Calculated properties

| Formula | Space group | System | Method | Result |
|---|---|---|---|---|
| (0001) Hf5Al3N surface | P63/mcm | outermost layer Hf3Al3, subsurface Hf2N | r2SCAN | workfunction 4.51 eV |
| Ta2VW | Fm-3m | - | r2SCAN | imaginary part of the interband dielectric function at 3 eV 18; imaginary part of the interband dielectric function at 5 eV 17 |